We ran r2SCAN meta-GGA on Hf4Al2CB in P-3m1 and found that its unit cell volume is 137.5 Å³ and its number of formula units Z is 1.

We ran r2SCAN meta-GGA on C40 VSi2 in P6222 and found that its unit cell volume (9 atoms) is 112.4 Å³ and its volume per atom is 12.49 Å³.

We ran SevenNet-l3i5 (machine-learned potential) on VNi3N in Pm-3m and found that its unit cell volume is 51.80 Å³ and its number of formula units Z is 1.

When HgCd2SeTe2 in Imm2 is calculated with PET-MAD-S 1.6+D3(BJ) (machine-learned potential), the unit cell volume (Z = 2) is 391.4 Å³.

We ran DFT (PBEsol) on RuMg in P-6m2 and found that its unit cell volume is 29.91 Å³, its number of atoms in the cell is 2 and its volume per atom is 14.96 Å³.

When V16N17 in P1 is calculated with r2SCAN meta-GGA, the unit cell volume (Z = 1) is 286.8 Å³ and the volume per atom is 8.690 Å³.

We ran DFT (PBEsol) on TaMoRuPt in Pmmm and found that its unit cell volume is 60.37 Å³, its number of atoms in the cell is 4 and its volume per atom is 15.09 Å³.

When ordered Ge0.25Si0.75C in P3m1 is calculated with CHGNet 0.3.0 (machine-learned potential), the unit cell volume is 88.74 Å³ and the number of atoms in the cell is 8.

We ran r2SCAN meta-GGA on ZnGa2Sb2Te in Imm2 and found that its unit cell volume is 346.1 Å³, its number of atoms in the cell is 12 and its volume per atom is 28.84 Å³.

When Pb12O17 in P1 is calculated with r2SCAN meta-GGA, the unit cell volume (Z = 1) is 516.2 Å³ and the volume per atom is 17.80 Å³.

We ran r2SCAN meta-GGA on Ta2CrMn in P4/mmm and found that its unit cell volume is 57.52 Å³ and its number of atoms in the cell is 4.

We ran DFT (PBE) on tetragonal bismuth oxide bromide and found that its unit cell volume (6 atoms) is 147.5 Å³.

When ScAg2Zn3 in P6/mmm is calculated with DFT (PBEsol), the unit cell volume is 99.65 Å³ and the number of formula units Z is 1.

We ran HSE06 hybrid DFT on luzonite Ga3AlAs4 in P-43m and found that its unit cell volume is 183.5 Å³ and its number of formula units Z is 1.

We ran r2SCAN meta-GGA on Ca2Cu2Te3 in C2/m and found that its unit cell volume (Z = 22) is 4121 Å³.

We ran DFT (PBE) on TbNi2Ga in Pmma and found that its unit cell volume (Z = 2) is 131.8 Å³.